First-principles data

| crystal | space group | theory | remark | result |
|---|---|---|---|---|
| LaAlxSc1−xO3 (x = 0.5)/KNbxSb1−xO3 (x = 0.75) heterostructure, pseudomorphic on LaAl0.5Sc0.5O3(001) | - | a dielectric-dependent hybrid + spin-orbit coupling | this method failed a lab check: barrier for electrons | barrier height for electrons going from LaAl0.5Sc0.5O3 to KNb0.75Sb0.25O3 -3.351 eV |
| Zn4MoN4 | P-43m | r2SCAN meta-GGA | - | cell volume per atom 12 Å³/atom |